Calculated properties

V3Nb6O11 [#5]
functional: r²SCAN+U
cell volume per atom: 11.8 Å³/atom

Rb2SBr4 [#139]
functional: AM05
cell volume per atom: 39.3 Å³/atom

GaPt2Si2 [#194]
functional: r2SCAN meta-GGA
cell volume per atom: 16.3 Å³/atom

Pu2SrK3O9 [#8]
functional: r2SCAN meta-GGA
cell volume per atom: 16.3 Å³/atom